DFT results

Q: What does r2SCAN+rVV10 give for a CoPt(001) (P4/mmm)/GaSb(100) (F-43m) stack?
A: The shortest interatomic distance across the interface is 2.47 Å and the interface dipole is 0.276 eV.

Q: What does r2SCAN+rVV10 give for a LiTl(100) (Pm-3m)/CdGeAs2(110) (I-42d) stack?
A: The shortest interatomic distance across the interface is 2.50 Å and the interface dipole is -1.90 eV.

Task: estimate the r2SCAN+rVV10 result for a Ca(110) (Fm-3m)/BeTe(110) (F-43m) stack.
Answer: shortest interatomic distance across the interface 2.88 Å and interface dipole -0.786 eV

Task: estimate the r2SCAN+rVV10 result for a ZnTe(110) (F-43m)/SiO2(10-10) (P3221) stack, lattice match 3.
Answer: shortest interatomic distance across the interface 1.87 Å

Task: estimate the r2SCAN+rVV10 result for a MgAu(110) (Pm-3m)/Y2O3(110) (Ia-3) stack.
Answer: shortest interatomic distance across the interface 1.94 Å and interface dipole 1.94 eV

Q: What does r2SCAN+rVV10 give for a TiN(100) (Fm-3m)/BN(0001) (P63/mmc) stack?
A: The shortest interatomic distance across the interface is 3.30 Å and the interface dipole is 0.391 eV.

Task: estimate the r2SCAN+rVV10 result for a SiO2(100) (I-42d)/Gd2Ti2O7(110) (Fd-3m) stack.
Answer: shortest interatomic distance across the interface 1.59 Å

Q: What does r2SCAN+rVV10 give for P-3m1 Ag2F(10-10) on I-4 ZnGa2Te4(100)?
A: The shortest interatomic distance across the interface is 2.57 Å and the interface dipole is -0.428 eV.

Task: estimate the r2SCAN+rVV10 result for an Ag2F(10-10) (P-3m1)/SnO2(101) (P42/mnm) stack, lattice match 3.
Answer: shortest interatomic distance across the interface 2.02 Å and interface dipole -0.783 eV

Q: What does r2SCAN+rVV10 give for a Ti2InN(0001) (P63/mmc)/ThO2(111) (Fm-3m) stack, lattice match 2?
A: The shortest interatomic distance across the interface is 2.12 Å and the interface dipole is 2.56 eV.

Task: estimate the r2SCAN+rVV10 result for I41/amd YSi2(103) on Pcca BiGaO3(001).
Answer: shortest interatomic distance across the interface 1.65 Å and interface dipole -0.63 eV

Q: What does r2SCAN+rVV10 give for a Co2FeSi(110) (Fm-3m)/Ba3V2O8(01-12) (R-3m) stack?
A: The shortest interatomic distance across the interface is 1.96 Å and the interface dipole is 2.41 eV.

Task: estimate the r2SCAN+rVV10 result for a TiAl(101) (P4/mmm)/Ta2O5(100) (C2/c) stack.
Answer: shortest interatomic distance across the interface 1.94 Å and interface dipole -0.18 eV

Q: What does r2SCAN+rVV10 give for a Mg(0001) (P63/mmc)/LiO(0001) (P63/mmc) stack?
A: The shortest interatomic distance across the interface is 1.89 Å and the interface dipole is 1.59 eV.

Q: What does r2SCAN+rVV10 give for Fm-3m Ag(110) on Im-3 IrSb3(110)?
A: The shortest interatomic distance across the interface is 2.63 Å.

Q: What does r2SCAN+rVV10 give for an Ag(111) (Fm-3m)/MgNb2O6(100) (Pbcn) stack?
A: The shortest interatomic distance across the interface is 2.63 Å and the interface dipole is 0.993 eV.

Q: What does r2SCAN+rVV10 give for an Ag3Sn(100) (Pmmn)/ZnSiO3(100) (C2/c) stack?
A: The shortest interatomic distance across the interface is 2.18 Å.

Task: estimate the r2SCAN+rVV10 result for P63/mmc C(0001) on C2/m In2Ge2O7(010).
Answer: shortest interatomic distance across the interface 2.81 Å and interface dipole -0.746 eV

Q: What does r2SCAN+rVV10 give for I4/mcm CuAl2(110) on P42/mnm NiF2(101)?
A: The shortest interatomic distance across the interface is 1.83 Å and the interface dipole is -0.82 eV.

Task: estimate the r2SCAN+rVV10 result for Fm-3m NbN(100) on P21/c NdCuS2(110).
Answer: shortest interatomic distance across the interface 2.47 Å and interface dipole 0.123 eV

Task: estimate the r2SCAN+rVV10 result for I41md NbAs(001) on R-3c Ti2O3(11-20).
Answer: shortest interatomic distance across the interface 2.13 Å

Q: What does r2SCAN+rVV10 give for a PdCoO2(01-12) (R-3m)/C(110) (Fd-3m) stack?
A: The shortest interatomic distance across the interface is 1.39 Å.

Q: What does r2SCAN+rVV10 give for a Bi(01-12) (R-3m)/ZnF2(100) (P42/mnm) stack?
A: The shortest interatomic distance across the interface is 2.99 Å and the interface dipole is -0.68 eV.

Task: estimate the r2SCAN+rVV10 result for a TiAl3(001) (I4/mmm)/ZrMo2O8(001) (C2/c) stack.
Answer: shortest interatomic distance across the interface 1.76 Å and interface dipole -0.848 eV